Computed values

Within DFT (PBE), ordered Hg0.5Zn0.5Te (P-4m2, no. 115) is found to have an E_f of -0.31 eV atom⁻¹.
Within HSE06+D3, TlTbP2Se6 (P21, no. 4) is found to have an E_f of -0.76 eV atom⁻¹.
Ta2WOs (P4/mmm, no. 123) was studied in r2SCAN meta-GGA, where its E_f equals -0.35 eV atom⁻¹.
Within r2SCAN+rVV10, V2O5 (C2/m, no. 12) is found to have an E_f of -2.46 eV atom⁻¹. In experiments on V2O5 (orthorhombic, Pmmn), the formation enthalpy is -1551 kJ/mol (298 K).
Within r2SCAN meta-GGA, h-YMnO3 (P63cm, no. 185) is found to have an E_f of -3.04 eV atom⁻¹.
Within r2SCAN+rVV10, Ba4As2O (I4mm) is found to have an E_f of -1.81 eV atom⁻¹.
Within r2SCAN+rVV10, In2Po2Te (Cc) is found to have an E_f of -0.32 eV atom⁻¹.
Al2Se3 (Cc, no. 9) was studied in HSEsol, where its E_f equals -0.98 eV atom⁻¹. When it is measured, the formation enthalpy is -566.9 kJ/mol (monoclinic, 298.15 K).
V4C2N (P63/mmc, no. 194) was studied in r2SCAN meta-GGA, where its E_f equals -0.74 eV atom⁻¹.
Within r2SCANh, NaGeO(AsO4) (C2/c) is found to have an E_f of -1.72 eV atom⁻¹.
BaMn3CuAs3 (Cmmm, no. 65) was studied in r2SCAN meta-GGA, where its E_f equals -0.68 eV atom⁻¹.
MoSi2-type Hf2Cu (I4/mmm, no. 139) was studied in PET-OMAD-S (machine-learned potential), where its E_f equals -0.16 eV atom⁻¹.
Within r2SCAN meta-GGA, Cs4Na3NbAs4 (P-42m, no. 111) is found to have an E_f of -0.67 eV atom⁻¹.
Lu2OsCl2 (R-3m, no. 166) (spin-unpolarized) was studied in r2SCAN+rVV10, where its E_f equals -1.33 eV atom⁻¹.
Within r2SCAN meta-GGA, Na2LiAu (Cmme, no. 67) is found to have an E_f of -0.20 eV atom⁻¹.
MnThSe3 (Cmcm, no. 63) was studied in r2SCAN meta-GGA, where its E_f equals -1.59 eV atom⁻¹.